## HgZnSSe (space group P3m1)
RPBE results
conventional cell volume: 105.1 Å³
number of formula units Z: 1
volume per atom: 26.26 Å³